We ran r2SCAN on monoclinic Sr2Au2Zn3 in C2/m and found that its elastic constant (C44) is 36.0 GPa, its elastic constant (C55) is 21.8 GPa, its elastic constant (C66) is 21.5 GPa, its elastic constant (C15) is -1.5 GPa, its elastic constant (C25) is 0.8 GPa and its elastic constant (C35) is 9.2 GPa.